DFT results

Y3Lu2P4 [R-3m, rhombohedral] was studied in r2SCAN+rVV10, where its density ρ equals 5.80 g/cc, its cohesive energy Ec equals 5.66 eV/atom and its electronic density of states at the Fermi level N(EF) equals 0.352 per eV per atom.

YScGaN3 [P3m1] was studied in DFT-PBEsol, where its mh* (harmonic average over directions) equals 0.640 m_e, its GH equals 81.34 GPa, its VRH-averaged elastic modulus E equals 214.3 GPa, its elastic stiffness constant C11 equals 348.5 GPa and its elastic stiffness constant C12 equals 140.2 GPa.

β-SiC (-2.4% uniaxial strain along [110]) was studied in DFT-PBEsol, where its average electron effective mass equals 0.29 m_e. In experiments on unstrained SiC (zincblende, F-43m), the electron mass is 0.31 m_e.

Within DFT-r2SCAN, chalcopyrite CdGeAs2 [I-42d] is found to have a net magnetization of 0.00 μ_B/atom.

Within r2SCAN+rVV10, HgCs4Te2I2 [I4/mmm, tetragonal] is found to have a net magnetization of 0.00 μ_B/atom.

beta-Mg3As2 [P-3m1] was studied in WC, where its E_f equals -0.62 eV/atom. Experimentally, Mg3As2 (cubic, Ia-3) has a formation enthalpy of -421 kJ/mol.

Within vdW-DF-cx, LaGeI [R-3m] is found to have a layer exfoliation energy of 14.2 meV/Å².

MgS [Fm-3m, cubic] (on the lattice of MgSe) was studied in HSE06@PBE, where its computed E_gap equals 3.52 eV.

Co3Zn2Li3O8 [R-3m, rhombohedral] was studied in r2SCAN+rVV10, where its density ρ equals 5.60 g/cc, its decomposition energy (negative if stable) equals 59 meV/atom and its cohesive energy Ec equals 4.58 eV/atom.

Within DFT-PBE, Al2Zr3C4 [R-3m, rhombohedral] is found to have an E_f of -0.57 eV/atom.

A 2D sheet of SnTi3S8 [P-3m1, trigonal] (1 layer) was studied in PBE+D3(BJ), where its cleavage energy Ecl equals 0.45 J/m².

Si with 2 B, 1 F and 1 H added and 1 host atom(s) removed (charge state −1, configuration 863389) was studied in PBEsol, where its energy relative to the starting structure equals -1.15 eV.

Within r2SCAN, of the electrons alone, at long wavelengths, RbCl5 [Cm] is found to have a birefringence magnitude of 0.447 and a RI of 1.751.

In2Zn3S6 [P3m1, trigonal] was studied in r2SCAN+rVV10, where its density ρ equals 4.38 g/cc, its decomposition energy (negative if stable) equals 78 meV/atom and its cohesive energy Ec equals 3.43 eV/atom. Experimentally, In2Zn3S6 (hexagonal) has a density of 4.23 g/cm³.

LuGaO3 [R-3] was studied in DFT-r2SCAN, where its V/N equals 11.5 A^3/atom.

Within r2SCAN+D4, 1T-PtS2 [P-3m1] is found to have an interlayer slip barrier per unit area of 3.28 meV/Å² and an interlayer sliding barrier (at the harder gap if there are two) of 3.28 meV/Å².